Computed values

r2SCAN + spin-orbit coupling run on PbCuEr (space group P6₃mc), p-type transport (remark: The undoped crystal's own electrons and holes change the coefficient by 10 μV/K or more up to 10²⁰ per cm³ at 300 K, up to 10²¹ at 600 K and up to 10²¹ at 900 K, and the second set's often at heavier doping and lower temperature too. Those values, of which some even have their sign reversed, hang on the overlap, and on giving electrons and holes the same relaxation time. r2SCAN can close a real gap. In the DFT code and without spin-orbit coupling, HSE06 gives these bands no gap) finished: highest power factor over relaxation time (300 K) = 0.17 ×10¹⁰ W/(m K² s), highest power factor over relaxation time (600 K) = 0.29 ×10¹⁰ W/(m K² s), highest power factor over relaxation time (900 K) = 0.34 ×10¹⁰ W/(m K² s)
r2SCAN + spin-orbit coupling run on HgAl2Te4 (space group I-4), electrons finished: highest power factor over relaxation time (300 K) = 7.8 ×10¹⁰ W/(m K² s), highest power factor over relaxation time (600 K) = 22 ×10¹⁰ W/(m K² s), highest power factor over relaxation time (900 K) = 37 ×10¹⁰ W/(m K² s)